Hg5W18O54 in Cm by DFT-HSE06 → conventional cell volume 2191 Å³, number of formula units Z 2
InPS4 in I-4, No. 82 by MACE-MPA-0 (machine-learned potential) → unit cell volume 305.8 Å³, number of formula units Z 2
FeYSb2 in P4/nmm, No. 129 by DFT-r2SCAN → volume of the conventional unit cell (Z = 2) 184.9 Å³
B19 IrW by SCAN → unit cell volume 57.85 Å³, number of formula units Z 2
In2AsSb in P3m1 by PET-OMat-S (machine-learned potential) → unit-cell volume 132.5 Å³, number of formula units Z 1, volume per atom 33.14 Å³
CaCdAsCl in P-6m2, No. 187 by DFT-PBE → unit cell volume (4 atoms) 117.6 Å³
Al2InP2N in P3m1, No. 156 by OFR2 → unit cell volume 111.2 Å³, number of atoms in the cell 6
Ti4Rh4AsP3 in P-43m by TPSS → unit cell volume (12 atoms) 191.7 Å³
AgIn5Te8 in P-42m by r2SCAN+rVV10 → volume of the conventional unit cell (Z = 1) 490.7 Å³
bcc Li by DFT-r2SCAN → unit-cell volume (2 atoms) 42.08 Å³
Ga13Tb4 in Cmmm, No. 65 by DFT-r2SCAN → cell volume V 682.4 Å³, number of formula units Z 2
NiMo3 in Pm-3m, No. 221 by DFT-r2SCAN → unit cell volume (Z = 1) 57.31 Å³
NbMg3N3 in Cmcm, No. 63 by DFT-PBEsol → cell volume 362.1 Å³, number of atoms in the cell 28, volume per atom 12.93 Å³
AgPt in Pmmn, No. 59 by PET-OMAD-S (machine-learned potential) → volume of the conventional unit cell (Z = 2) 63.05 Å³
AuPtF4 in C2/m, No. 12 by rMS-RPBEl → unit cell volume 229.3 Å³, number of atoms in the cell 12, volume per atom 19.11 Å³
SrMn(CO3)2 in P21 by r2SCAN+U → volume of the conventional unit cell (Z = 8) 942.4 Å³
La2Ir3PdGe4 in P-4m2 by DFT-r2SCAN → unit cell volume 189.4 Å³, number of formula units Z 1
SnNa2H5F in I4mm, No. 107 by DFT-r2SCAN → unit cell volume (18 atoms) 224.2 Å³
Zn5O10As2 in P-1, No. 2 by r2SCAN+U → unit cell volume 201.6 Å³, number of formula units Z 1
Sr2Sb2O2S3 in C2/m by DFT-HSE06 → unit-cell volume 395.9 Å³, number of formula units Z 2
VAu3 in P4/nmm by DFT-PBEsol → unit cell volume 128.8 Å³, number of atoms in the cell 8
Rb6SiF12 in R-3, No. 148 by DFT-r2SCAN → unit cell volume (hexagonal axes, 57 atoms) 1178 Å³
WV2RuO10 in Pmn21, No. 31 by DFT-r2SCAN → cell volume V 432.2 Å³, number of atoms in the cell 28
Fe4Y2Sr2O11 in Cmmm, No. 65 by PBE+U → unit-cell volume 470.1 Å³, number of formula units Z 2
AlCuNiSc in F-43m, No. 216 by mBEEF → volume of the unit cell 226.1 Å³, number of formula units Z 4
VGaHg4O8 in F222, No. 22 by PET-OMAD-S+D3(BJ) (machine-learned potential) → unit cell volume 791.6 Å³, number of atoms in the cell 56, volume per atom 14.14 Å³
Zr2NbAu in P4/mmm by DFT-HSE06 → unit cell volume (4 atoms) 79.81 Å³, volume per atom 19.95 Å³
GaNiRu2Y4 in R-3m, No. 166 by DFT-PBEsol → cell volume V (hexagonal axes, Z = 3) 470.0 Å³
Au2Ni2Se5 in P21/m, No. 11 by r2SCAN+rVV10 → unit cell volume (72 atoms) 1464 Å³
rhombohedral Sb in R-3m, No. 166 by DFT-HSE06 → cell volume (hexagonal axes) 186.9 Å³, number of atoms in the cell 6, volume per atom 31.15 Å³
zinc-blende BeSe by GFN1-xTB (tight binding) → conventional cell volume (Z = 4) 136.1 Å³, volume per atom 17.01 Å³
NiLaSi in I41md, No. 109 by DFT-r2SCAN → cell volume 245.1 Å³, number of formula units Z 4